DFT results

MgRu2B2 (P4/mbm) | r2SCAN | mean Bader basin volume (Mg) 4.6 Å³ | mean Bader basin volume (Ru) 15.9 Å³ | mean Bader basin volume (B) 8.3 Å³
InLaPO (#166) | HSE06 | calculated band gap 2.41 eV
Ga₃ScN₄ (#8), missing Sc atom | r²SCAN with HSE06 band edges (remark: further charges may be stable) | unpaired electrons (charge +3) 0.00 | unpaired electrons (charge +2) 1 | unpaired electrons (charge +1) 0.00 | unpaired electrons (charge 0) 3 | unpaired electrons (charge -1) 2 | unpaired electrons (charge -2) 1
NbBa₃LiO₆ (#167) | r2SCAN | nearest neighbours (Nb–O) 2.01 Å | nearest neighbours (Li–O) 2.35 Å | nearest neighbours (Ba–O) 2.65 Å
Hg5S3Se2 (Cm), +1.6% uniaxial strain along [010] | mBJ | calculated smallest direct gap 0.356 eV
Rb2AgI3 (Pnma) | r²SCAN+rVV10 | formation energy -1.25 eV/atom
bixbyite In2O3 (Ia-3), Si on In's site next to interstitial O | HSE06 | binding energy (positive if they attract) (Fermi level at the host's own trapped hole's level) 0.25 eV | binding energy (positive if they attract) (Fermi level at mid-gap) 0.94 eV | binding energy (positive if they attract) (Fermi level at the conduction band's bottom) 1.42 eV | binding energy (positive if they attract) (between neutral defects) 0.94 eV
Sc2O (I41/amd) | r2SCAN | plasma energy (a) 2.3 eV | plasma energy (c) 3.1 eV